Calculated properties

Formula, Space group, Case, Theory, γel [mJ/(mol K²)]
B2 CoTi, #221, +6.75% shear deformation between [001] and [110], PBEsol+DMFT, 10.634
C2VW, #44, -, PBEsol+DMFT, 10.120
RhPt4Al5, P4/mmm, on the lattice of RhNi4Al5, PBEsol+DMFT, 8.78
PtCo2PdNi4, Pmmm, -0.5% uniaxial strain along [100], PBEsol+DMFT, 191.44
RhSnSr, #129, -, PBEsol+DMFT, 8.211
LaScRu, P4/nmm, -, PBEsol+DMFT, 5.709
Ga3Ru2, #139, [100] axis strained uniaxially by -0.75%, PBEsol+DMFT, 4.370
FeCuSn, Cmcm, -, PBEsol+DMFT, 44.10
LaFeGe3, I4mm, -, PBEsol+DMFT, 6.400
ZrTiVN3, P3m1, -3% biaxial strain in the (11-20) plane, PBEsol+DMFT, 16.404
Rh2CuAl, P4/mmm, -, PBEsol+DMFT, 8.552
ZrCo2, Fd-3m, -, PBEsol+DMFT, 12.729
AlRu2Y3, #123, -, PBEsol+DMFT, 7.956
CCa2Ni6Si, #166, -, PBEsol+DMFT, 16.54
Ni2Pb4Zn, #12, -, PBEsol+DMFT, 9.394
AuCd-type MoPt, -, -, PBEsol+DMFT, 3.800
PdPt2Ta, #59, -, PBEsol+DMFT, 3.752
Cr3N4Nb4W, #38, -, PBEsol+DMFT, 11.06
CuGa5Ru4, #123, -, PBEsol+DMFT, 21.74
CuMg3S3Se, #8, -, PBEsol+DMFT, 10.928
Al5Ni3Pt2(110) slab, #123, slab thickness = 4.2 Å, PBEsol+DMFT, 19.24
IrPd, #187, -, PBEsol+DMFT, 8.022
Ag3Co4Ti, #139, -, PBEsol+DMFT, 130.64
HfV2C2, R-3m, -, PBEsol+DMFT, 6.235
LiNbOsSn, F-43m, "(110) surface, 6.7 Å film", PBEsol+DMFT, 9.296
LaNi2As2, I4/mmm, -, PBEsol+DMFT, 6.220
Ca2CoPt3, C2/m, -, PBEsol+DMFT, 11.850
AgCoRh, #25, -, PBEsol+DMFT, 40.80
RuCoNi2Al4, Amm2, -, PBEsol+DMFT, 13.232
Au3HfRhTi, #99, "(1,1) superlattice", PBEsol+DMFT, 12.360
NiPdPt8, #83, "(001) biaxial strain, ε = +1.6%", PBEsol+DMFT, 45.24
FeMnNbSc, #131, "+4.5% (001) biaxial strain, out-of-plane dimension fixed", PBEsol+DMFT, 24.220